r²SCAN gives Sr2EuTeO6 in P21/c an average Bader volume per Sr atom of 17.1 Å3, an average Bader volume per Eu atom of 16.8 Å3, an average Bader volume per Te atom of 9.0 Å3 and an average Bader volume per O atom of 14.8 Å3.

r²SCAN gives Ca3Ga4O9 in Cmm2 an average Bader volume per Ca atom of 12.4 Å3, an average Bader volume per Ga atom of 8.9 Å3 and an average Bader volume per O atom of 15.6 Å3.

r2SCAN+U predicts that Ti2O2F3 in Cc has an average Bader volume per Ti atom of 7.4 Å3, an average Bader volume per O atom of 12.9 Å3 and an average Bader volume per F atom of 13.3 Å3.

r2SCAN+rVV10 gives Rb3Y2AcSe6 in C2/m an average Bader volume per Rb atom of 28.8 Å3, an average Bader volume per Y atom of 15.7 Å3, an average Bader volume per Ac atom of 25.6 Å3 and an average Bader volume per Se atom of 40.3 Å3.

r²SCAN gives CaRhIrSi2 in I-4m2 an average Bader volume per Ca atom of 12.6 Å3, an average Bader volume per Rh atom of 19.3 Å3, an average Bader volume per Ir atom of 23.4 Å3 and an average Bader volume per Si atom of 13.9 Å3.

r²SCAN predicts that La2TiVS6 in P21/c has an average Bader volume per La atom of 20.2 Å3, an average Bader volume per Ti atom of 9.0 Å3, an average Bader volume per V atom of 10.7 Å3 and an average Bader volume per S atom of 25.2 Å3.

r2SCAN+U+rVV10 predicts that Np2VCl8 in C2/m has an average Bader volume per Np atom of 20.0 Å3, an average Bader volume per V atom of 11.8 Å3 and an average Bader volume per Cl atom of 28.0 Å3.

r²SCAN predicts that La2Rh4AgSb3 in P-4m2 has an average Bader volume per La atom of 22.0 Å3, an average Bader volume per Rh atom of 20.9 Å3, an average Bader volume per Ag atom of 18.3 Å3 and an average Bader volume per Sb atom of 22.2 Å3.

r2SCAN+U gives MgMnTaO6 in P42nm an average Bader volume per Mg atom of 4.6 Å3, an average Bader volume per Mn atom of 6.5 Å3, an average Bader volume per Ta atom of 9.0 Å3 and an average Bader volume per O atom of 12.6 Å3.

r2SCAN+U gives manganotantalite (MnTa2O6) an average Bader volume per Mn atom of 9.8 Å3, an average Bader volume per Ta atom of 9.3 Å3 and an average Bader volume per O atom of 13.0 Å3.

r²SCAN predicts that Nb3MoGa2C2 in P3m1 has an average Bader volume per Nb atom of 13.6 Å3, an average Bader volume per Mo atom of 14.0 Å3, an average Bader volume per Ga atom of 18.5 Å3 and an average Bader volume per C atom of 10.6 Å3.

r2SCAN+rVV10 predicts that GaSBr7 in Pc has an average Bader volume per Ga atom of 12.5 Å3, an average Bader volume per S atom of 17.9 Å3 and an average Bader volume per Br atom of 36.7 Å3.

r²SCAN predicts that LaV3O9 in P21/m has an average Bader volume per La atom of 17.9 Å3, an average Bader volume per V atom of 7.2 Å3 and an average Bader volume per O atom of 14.8 Å3.

r²SCAN gives NiCuSb4 in P21/c an average Bader volume per Ni atom of 14.1 Å3, an average Bader volume per Cu atom of 14.8 Å3 and an average Bader volume per Sb atom of 24.9 Å3.

r2SCAN+U predicts that Fe3CrSb2(PO4)6 in R3 has an average Bader volume per Fe atom of 7.6 Å3, an average Bader volume per Cr atom of 7.7 Å3, an average Bader volume per Sb atom of 20.1 Å3, an average Bader volume per P atom of 2.8 Å3 and an average Bader volume per O atom of 15.6 Å3.

r²SCAN predicts that ScMgIn2 in P4/mmm has an average Bader volume per Sc atom of 13.5 Å3, an average Bader volume per Mg atom of 7.6 Å3 and an average Bader volume per In atom of 33.0 Å3.

r²SCAN gives Eu6ReO12 in R-3 an average Bader volume per Eu atom of 15.7 Å3, an average Bader volume per Re atom of 8.8 Å3 and an average Bader volume per O atom of 14.4 Å3.

r2SCAN+U gives TlNiAu2O6 in C2/c an average Bader volume per Tl atom of 15.8 Å3, an average Bader volume per Ni atom of 8.6 Å3, an average Bader volume per Au atom of 16.3 Å3 and an average Bader volume per O atom of 11.1 Å3.

r2SCAN+U+rVV10 predicts that Ca5MnCl12 in C2/m has an average Bader volume per Ca atom of 13.1 Å3, an average Bader volume per Mn atom of 11.7 Å3 and an average Bader volume per Cl atom of 33.2 Å3.

r²SCAN predicts that Hf3ZrSb2P2 in P3m1 has an average Bader volume per Hf atom of 14.4 Å3, an average Bader volume per Zr atom of 14.7 Å3, an average Bader volume per Sb atom of 30.7 Å3 and an average Bader volume per P atom of 23.3 Å3.

r²SCAN gives Ba5Ir2O9 in P321 an average Bader volume per Ba atom of 23.8 Å3, an average Bader volume per Ir atom of 11.8 Å3 and an average Bader volume per O atom of 13.7 Å3.

r²SCAN gives NbMo2 in Fmmm an average Bader volume per Nb atom of 15.5 Å3 and an average Bader volume per Mo atom of 16.7 Å3.

r²SCAN gives Ho(SeO3)Cl in Pnma an average Bader volume per Ho atom of 13.3 Å3, an average Bader volume per Se atom of 16.4 Å3, an average Bader volume per Cl atom of 33.0 Å3 and an average Bader volume per O atom of 15.7 Å3.

r²SCAN predicts that CaZr2N3 in Immm has an average Bader volume per Ca atom of 13.6 Å3, an average Bader volume per Zr atom of 12.3 Å3 and an average Bader volume per N atom of 16.2 Å3.